Formula & Symmetry & Functional & Result \\
\hline
Sr2AlGeP & P21/m & r2SCAN+rVV10 & elastic tensor component C$_{44}$ 24.0 GPa; elastic tensor component C$_{55}$ 18.4 GPa; elastic tensor component C$_{66}$ 24.6 GPa; elastic tensor component C$_{15}$ 4.5 GPa; elastic tensor component C$_{25}$ -1.0 GPa; elastic tensor component C$_{35}$ 6.7 GPa \\
YbAlB4 & Cmmm & DFT-r2SCAN & elastic tensor component C$_{11}$ 509 GPa; elastic tensor component C$_{12}$ 46.4 GPa; elastic tensor component C$_{13}$ 33.1 GPa; elastic tensor component C$_{22}$ 484 GPa; elastic tensor component C$_{23}$ 39.7 GPa; elastic tensor component C$_{33}$ 364 GPa \\
Zr2Au & I4/mmm & DFT-r2SCAN & elastic tensor component C$_{11}$ 192 GPa; elastic tensor component C$_{12}$ 80.8 GPa; elastic tensor component C$_{13}$ 112 GPa; elastic tensor component C$_{33}$ 159 GPa; elastic tensor component C$_{44}$ 68.6 GPa; elastic tensor component C$_{66}$ 38.2 GPa \\
Ba$_2$Au$_2$In & C2/c & DFT-r2SCAN & elastic tensor component C$_{11}$ 50.0 GPa; elastic tensor component C$_{12}$ 27.7 GPa; elastic tensor component C$_{13}$ 30.3 GPa; elastic tensor component C$_{22}$ 61.0 GPa; elastic tensor component C$_{23}$ 33.8 GPa; elastic tensor component C$_{33}$ 65.9 GPa \\